First-principles data

1. BaSi2As2 (P4_2mc): r2SCAN+rVV10 energy of the nonpolar reference structure relative to the polar phase 121 meV atom⁻¹